Calculated properties

RuTeZr [#216] (at 600 kelvin) was studied in r2SCAN, where its lattice contribution to the thermal conductivity equals 9.0 W/m·K, its monoisotopic lattice thermal conductivity equals 9.4 W/m·K, its κ_lat (grain size 100 nm) equals 6.7 W/m·K, its phonon thermal diffusivity equals 4.6 mm²/s, its constant-volume volumetric heat capacity ρc_v equals 1.97 MJ/(m³ K) and its mode-heat-capacity-weighted average anharmonic linewidth as a percentage of frequency equals 0.76. CoO6Sr3Y [#167] (at 600 kelvin) was studied in r²SCAN+U, where its lattice contribution to the thermal conductivity equals 3.8 W/m·K, its monoisotopic lattice thermal conductivity equals 3.8 W/m·K, its κ_lat (grain size 100 nm) equals 3.0 W/m·K, its phonon thermal diffusivity equals 1.3 mm²/s, its constant-volume volumetric heat capacity ρc_v equals 2.86 MJ/(m³ K) and its mode-heat-capacity-weighted average anharmonic linewidth as a percentage of frequency equals 3.3. 2-manganese tetraphosphide [#2] (at 300 kelvin) was studied in r2SCAN, where its lattice contribution to the thermal conductivity equals 58 W/m·K, its monoisotopic lattice thermal conductivity equals 58 W/m·K, its κ_lat (grain size 100 nm) equals 29 W/m·K, its phonon thermal diffusivity equals 26 mm²/s, its constant-volume volumetric heat capacity ρc_v equals 2.27 MJ/(m³ K) and its mode-heat-capacity-weighted average anharmonic linewidth as a percentage of frequency equals 0.17. Within r²SCAN+U, B3CrO9Sr3 [#148] (at 600 kelvin) is found to have a lattice contribution to the thermal conductivity of 1.8 W/m·K, a monoisotopic lattice thermal conductivity of 1.9 W/m·K, a κ_lat (grain size 100 nm) of 1.6 W/m·K, a phonon thermal diffusivity of 0.60 mm²/s, a constant-volume volumetric heat capacity ρc_v of 3.07 MJ/(m³ K) and a mode-heat-capacity-weighted average anharmonic linewidth as a percentage of frequency of 3.8. Within r²SCAN+U, NaTl2CrF6 [Fm-3m] (at 300 K) is found to have a lattice contribution to the thermal conductivity of 0.96 W/m·K, a monoisotopic lattice thermal conductivity of 0.96 W/m·K, a κ_lat (grain size 100 nm) of 0.83 W/m·K, a phonon thermal diffusivity of 0.39 mm²/s, a constant-volume volumetric heat capacity ρc_v of 2.46 MJ/(m³ K) and a mode-heat-capacity-weighted average anharmonic linewidth as a percentage of frequency of 7.6. Within r2SCAN, Cu2ScGaO4 [P-3m1] (at 300 K) is found to have a κL,a of 14 W/m·K, a phonon thermal conductivity along b of 14 W/m·K and a lattice thermal conductivity κl in the c direction of 24 W/m·K. Within r²SCAN+rVV10, Ba3P4Si2 [#15] (at 300 kelvin) is found to have a lattice contribution to the thermal conductivity of 1.3 W/m·K, a monoisotopic lattice thermal conductivity of 1.3 W/m·K, a κ_lat (grain size 100 nm) of 0.95 W/m·K, a phonon thermal diffusivity of 1.0 mm²/s, a constant-volume volumetric heat capacity ρc_v of 1.33 MJ/(m³ K) and a mode-heat-capacity-weighted average anharmonic linewidth as a percentage of frequency of 2.0. Within r2SCAN, AgInS4Si [#82] (at 600 kelvin) is found to have a lattice contribution to the thermal conductivity of 0.85 W/m·K, a monoisotopic lattice thermal conductivity of 0.86 W/m·K, a κ_lat (grain size 100 nm) of 0.65 W/m·K, a phonon thermal diffusivity of 0.52 mm²/s, a constant-volume volumetric heat capacity ρc_v of 1.65 MJ/(m³ K) and a mode-heat-capacity-weighted average anharmonic linewidth as a percentage of frequency of 6.7. Within r²SCAN+rVV10, AlBa2S5Sc [#36] (at 300 kelvin) is found to have a κL,a of 4.6 W/m·K, a phonon thermal conductivity along b of 1.5 W/m·K and a lattice thermal conductivity κl in the c direction of 2.0 W/m·K. SrMo3O6(PO4)2 [P21/m] (at 600 K) was studied in r²SCAN+U, where its κL,a equals 0.85 W/m·K. AgAlSe4Zn2 [#121] (at 300 kelvin) was studied in r2SCAN, where its κL,a equals 3.3 W/m·K, its phonon thermal conductivity along b equals 3.3 W/m·K and its lattice thermal conductivity κl in the c direction equals 2.8 W/m·K. La3O4Br [Cmcm] (at 300 K) was studied in r2SCAN, where its κL,a equals 4.4 W/m·K, its phonon thermal conductivity along b equals 2.0 W/m·K and its lattice thermal conductivity κl in the c direction equals 3.7 W/m·K. Within r2SCAN, D019 WCo3 [P63/mmc] (at 600 K) (remark: metallic, and in good metals electrons carry most of the heat; the lattice part leaves out scattering by electrons, so may be too high) is found to have a lattice contribution to the thermal conductivity of 9.0 W/m·K, a monoisotopic lattice thermal conductivity of 9.0 W/m·K, a κ_lat (grain size 100 nm) of 7.1 W/m·K, a phonon thermal diffusivity of 2.5 mm²/s, a constant-volume volumetric heat capacity ρc_v of 3.52 MJ/(m³ K) and a mode-heat-capacity-weighted average anharmonic linewidth as a percentage of frequency of 0.89. Within r2SCAN, SrTiTeO6 [P312] (at 600 K) is found to have a lattice contribution to the thermal conductivity of 3.0 W/m·K, a monoisotopic lattice thermal conductivity of 3.0 W/m·K, a κ_lat (grain size 100 nm) of 2.5 W/m·K, a phonon thermal diffusivity of 1.1 mm²/s, a constant-volume volumetric heat capacity ρc_v of 2.73 MJ/(m³ K) and a mode-heat-capacity-weighted average anharmonic linewidth as a percentage of frequency of 4.0. Within r2SCAN, NaYO2 (sodium yttrium oxide) [#15] (at 300 kelvin) is found to have a κL,a of 5.8 W/m·K, a phonon thermal conductivity along b of 5.2 W/m·K and a lattice thermal conductivity κl in the c direction of 6.4 W/m·K. Within r2SCAN, B2BaO6Si [#148] (at 300 kelvin) is found to have a lattice contribution to the thermal conductivity of 7.8 W/m·K, a monoisotopic lattice thermal conductivity of 7.8 W/m·K, a κ_lat (grain size 100 nm) of 5.7 W/m·K, a phonon thermal diffusivity of 3.5 mm²/s, a constant-volume volumetric heat capacity ρc_v of 2.24 MJ/(m³ K) and a mode-heat-capacity-weighted average anharmonic linewidth as a percentage of frequency of 1.6. Within r²SCAN+U, β-chromium phosphate (at 300 kelvin) is found to have a κL,a of 41 W/m·K, a phonon thermal conductivity along b of 30 W/m·K and a lattice thermal conductivity κl in the c direction of 30 W/m·K. Within r²SCAN+rVV10, Ca6SSe5 [#12] (at 600 kelvin) is found to have a κL,a of 5.0 W/m·K, a phonon thermal conductivity along b of 4.8 W/m·K and a lattice thermal conductivity κl in the c direction of 5.0 W/m·K. Within r2SCAN, I6O18TiTl2 [#148] (at 300 kelvin) is found to have a κL,a of 1.0 W/m·K, a phonon thermal conductivity along b of 1.0 W/m·K and a lattice thermal conductivity κl in the c direction of 0.92 W/m·K. ytterbium orthoaluminate perovskite (at 600 kelvin) was studied in r2SCAN, where its lattice contribution to the thermal conductivity equals 5.0 W/m·K, its monoisotopic lattice thermal conductivity equals 5.0 W/m·K, its κ_lat (grain size 100 nm) equals 3.8 W/m·K, its phonon thermal diffusivity equals 1.3 mm²/s, its constant-volume volumetric heat capacity ρc_v equals 3.81 MJ/(m³ K) and its mode-heat-capacity-weighted average anharmonic linewidth as a percentage of frequency equals 3.4. Within r²SCAN+U, perovskite gadolinium manganite (at 300 kelvin) is found to have a κL,a of 4.9 W/m·K, a phonon thermal conductivity along b of 6.8 W/m·K and a lattice thermal conductivity κl in the c direction of 5.7 W/m·K. Nb2O8ZnZr [#3] (at 300 kelvin) was studied in r2SCAN, where its κL,a equals 3.4 W/m·K, its phonon thermal conductivity along b equals 2.1 W/m·K and its lattice thermal conductivity κl in the c direction equals 4.4 W/m·K. Within r²SCAN+U, Mn3TeO6 (manganese orthotellurate) [#148] (at 300 kelvin) is found to have a κL,a of 3.8 W/m·K, a phonon thermal conductivity along b of 3.8 W/m·K and a lattice thermal conductivity κl in the c direction of 3.6 W/m·K. Within r²SCAN+U, Al2O7V2 [#15] (at 600 kelvin) is found to have a κL,a of 3.2 W/m·K, a phonon thermal conductivity along b of 3.0 W/m·K and a lattice thermal conductivity κl in the c direction of 2.9 W/m·K. CoO3V [#2] (at 300 kelvin) was studied in r²SCAN+U, where its lattice contribution to the thermal conductivity equals 9.7 W/m·K, its monoisotopic lattice thermal conductivity equals 9.7 W/m·K, its κ_lat (grain size 100 nm) equals 6.2 W/m·K, its phonon thermal diffusivity equals 3.1 mm²/s, its constant-volume volumetric heat capacity ρc_v equals 3.13 MJ/(m³ K) and its mode-heat-capacity-weighted average anharmonic linewidth as a percentage of frequency equals 2.1. CaCoF6Ni [#102] (at 300 kelvin) was studied in r²SCAN+U, where its κL,a equals 3.5 W/m·K, its phonon thermal conductivity along b equals 3.5 W/m·K and its lattice thermal conductivity κl in the c direction equals 5.0 W/m·K. Within r2SCAN, Cs2ZrO3 [Cmcm] (at 300 K) is found to have a κL,a of 0.76 W/m·K, a phonon thermal conductivity along b of 0.99 W/m·K and a lattice thermal conductivity κl in the c direction of 3.3 W/m·K. BrCr2IS2 [#25] (at 300 kelvin) was studied in r²SCAN+rVV10, where its lattice contribution to the thermal conductivity equals 7.8 W/m·K, its monoisotopic lattice thermal conductivity equals 7.9 W/m·K, its κ_lat (grain size 100 nm) equals 5.1 W/m·K, its phonon thermal diffusivity equals 4.9 mm²/s, its constant-volume volumetric heat capacity ρc_v equals 1.58 MJ/(m³ K) and its mode-heat-capacity-weighted average anharmonic linewidth as a percentage of frequency equals 0.92. BaCuS3Y [#63] (at 600 kelvin) was studied in r2SCAN, where its lattice contribution to the thermal conductivity equals 1.2 W/m·K, its monoisotopic lattice thermal conductivity equals 1.2 W/m·K, its κ_lat (grain size 100 nm) equals 1.0 W/m·K, its phonon thermal diffusivity equals 0.69 mm²/s, its constant-volume volumetric heat capacity ρc_v equals 1.76 MJ/(m³ K) and its mode-heat-capacity-weighted average anharmonic linewidth as a percentage of frequency equals 5.6. Within r2SCAN, IKO6Pt [#149] (at 300 kelvin) is found to have a lattice contribution to the thermal conductivity of 8.2 W/m·K, a monoisotopic lattice thermal conductivity of 8.3 W/m·K, a κ_lat (grain size 100 nm) of 5.5 W/m·K, a phonon thermal diffusivity of 4.2 mm²/s, a constant-volume volumetric heat capacity ρc_v of 1.97 MJ/(m³ K) and a mode-heat-capacity-weighted average anharmonic linewidth as a percentage of frequency of 1.2. Within r2SCAN, FO2Ru [#52] (at 300 kelvin) is found to have a lattice contribution to the thermal conductivity of 9.7 W/m·K, a monoisotopic lattice thermal conductivity of 9.9 W/m·K, a κ_lat (grain size 100 nm) of 6.3 W/m·K, a phonon thermal diffusivity of 4.1 mm²/s, a constant-volume volumetric heat capacity ρc_v of 2.35 MJ/(m³ K) and a mode-heat-capacity-weighted average anharmonic linewidth as a percentage of frequency of 1.4. Within r2SCAN, Co7Nb2 [#69] (at 300 kelvin) (remark: metallic, and in good metals electrons carry most of the heat; the lattice part leaves out scattering by electrons, so may be too high) is found to have a κL,a of 12 W/m·K, a phonon thermal conductivity along b of 10 W/m·K and a lattice thermal conductivity κl in the c direction of 9.4 W/m·K.